Computed values

Ti₈CoAg₃ [P4/mmm, tetragonal] by r²SCAN => net magnetic moment 0.55 μB/formula unit
α-dicobalt silicide by r²SCAN => magnetic moment 1.51 μB/formula unit
MnPt₅ [Cmmm, orthorhombic] by r²SCAN => magnetic moment 5.18 μB per formula unit
Nd2CoGe2 [C2/m] by r²SCAN (remark: 4f moments left out) => magnetic moment per formula unit 0.8 μB